Computed values

compound & space group & method & remark & net moment [μB per formula unit] \\
\hline
CoNi$_{5}$ & P4/mmm, #123 & LDA & - & 4.66 \\
MnPtBr$_{6}$ & R$\bar{3}$, #148 & r2SCAN+rVV10 & - & 0.00 \\
Mo4Cr3WMn4Ga4 & P-43m & TM & doubtful; another spin order may be lower & 8.12 \\
Zr$_{2}$Ni$_{6}$Si & C2/m, #12 & r²SCAN & - & 0.00 \\
CrV(BO$_{3}$)$_{2}$ & R$\bar{3}$, #148 & r2SCAN+U & - & 5.0 \\
BaPd$_{2}$In & Pnma, #62 & r²SCAN & - & 0.00 \\
Ag$_{18}$AuHg$_{3}$In$_{6}$ & C2/m, #12 & r²SCAN & - & 0.00 \\
Bi$_{6}$WO$_{12}$ & R$\bar{3}$, #148 & r²SCAN & - & 0.00 \\
HfVO$_{4}$ & P4/mmm, #123 & revPBE & another spin order may be lower & 1.00 \\
β-La$_{2}$WO$_{6}$ & P2$_{1}$2$_{1}$2$_{1}$, #19 & r²SCAN & - & 0.00 \\
Ba$_{2}$CrThTe$_{7}$ & Pnma, #62 & r2SCAN+rVV10 & - & 0.00 \\
CoPd & R-3m & PBEsol & - & 2.15 \\
Heusler MnNi$_{2}$Ge & - & PBE & - & 3.97 \\
Mn$_{2}$AlZn & P4/mmm, #123 & optB86b-vdW & other calculations of this phase find no net moment & 5.32 \\
SbOBr & P21 & r2SCAN+D4 & - & 0.00 \\
AuV$_{3}$O$_{6}$ & C2/m, #12 & r2SCAN+U & the magnetic order is undecided & 3.17 \\
Ba4Cu4Sn19 & I-43m & r2SCAN+rVV10 & - & 0.00 \\
Cs$_{2}$TlInF$_{6}$ & Fm$\bar{3}$m, #225 & r2SCAN+rVV10 & - & 0.00 \\
Tl$_{5}$Te$_{2}$Br & I4/mcm, #140 & PBEsol & - & 0.00 \\
Na$_{2}$Fe$_{2}$OS$_{2}$ & I4/mmm, #139 & LDA & other calculations of this phase find no net moment & 7.15 \\
Ag$_{3}$MnF$_{7}$ & P4/mnc, #128 & r2SCAN+rVV10 & the magnetic order is undecided & 3.00 \\
NpPt$_{2}$ & Fd$\bar{3}$m, #227 & PBEsol & another spin order may be lower & 3.93 \\
LaYO$_{2}$(O$_{2}$) & Cm, #8 & r²SCAN & - & 0.00 \\
TiNiIr$_{2}$ & P4/mmm, #123 & r²SCAN & - & 0.00 \\